At the r2SCAN+U level, Ti4V2O9 [Cc] shows a calculated derivative of the smallest direct gap with respect to ln V of 0.94 eV, a fractional change in magnetic moment per fractional change in volume of 0.58 and a modulus of hydrostatic compression of 197 GPa. At the r2SCAN meta-GGA level, Ba2CaSi2O6 [R-3m] shows a calculated derivative of the smallest direct gap with respect to ln V of 2.92 eV and a modulus of hydrostatic compression of 67.6 GPa. At the r2SCAN+rVV10 level, GaAlSe3 [Cmc21] shows a calculated derivative of the smallest direct gap with respect to ln V of 3.46 eV and a modulus of hydrostatic compression of 31.9 GPa. According to r2SCAN+U, MgNiSi2O6 [C2/c] has a calculated derivative of the smallest direct gap with respect to ln V of -2.20 eV, a fractional change in magnetic moment per fractional change in volume of 0.00 and a modulus of hydrostatic compression of 124 GPa. At the r2SCAN meta-GGA level, α-terbium metaborate (remark: 4f levels left out) shows a calculated derivative of the smallest direct gap with respect to ln V of -5.94 eV and a modulus of hydrostatic compression of 124 GPa. At the r2SCAN+U level, ZnMnCr2F8 [C2/m] shows a calculated derivative of the smallest direct gap with respect to ln V of 1.22 eV, a fractional change in magnetic moment per fractional change in volume of 0.07 and a modulus of hydrostatic compression of 91.7 GPa. At the r2SCAN meta-GGA level, beta-niobium oxyphosphate [Pnma] shows a calculated derivative of the smallest direct gap with respect to ln V of -3.67 eV and a modulus of hydrostatic compression of 152 GPa. At the r2SCAN meta-GGA level, ErPtF7 [P21/c] (remark: 4f levels left out) shows a calculated derivative of the smallest direct gap with respect to ln V of -2.33 eV and a modulus of hydrostatic compression of 59.3 GPa.